First-principles data

Compound	Symmetry	Functional	Result
Hf2WZr2C5	R-3m	r2SCAN	conventional cell volume (hexagonal axes) 731.7 Å³; number of atoms in the cell 60
Cs2BeF4 (cesium tetrafluoroberyllate)	F-43m	PBE	conventional cell volume (28 atoms) 572.0 Å³